DFT results

Calculations on CdZnO2 (Pc) with r2SCAN meta-GGA yield an energy above hull of 102 meV/atom, a cohesive energy of 3.40 eV/atom and a density of 6.92 g/cm³.

Calculations on ReBaLi₃N₃ (R3̄) with r2SCAN meta-GGA yield an energy above hull of 0.0 meV/atom, a cohesive energy of 4.36 eV/atom, a density of 6.25 g/cm³ and a formation energy with spin-orbit coupling of -0.764 eV/atom.

With r2SCAN meta-GGA, we obtain for Sc₂BaS₄ (Pnma) an energy above hull of 0.0 meV/atom, a cohesive energy of 5.44 eV/atom and a density of 3.69 g/cm³.

Calculations on CdSb₂O₄ (C2/m) with r2SCAN+rVV10 yield an energy above hull of 17 meV/atom, a cohesive energy of 4.04 eV/atom, a density of 6.26 g/cm³ and a formation energy with spin-orbit coupling of -1.411 eV/atom.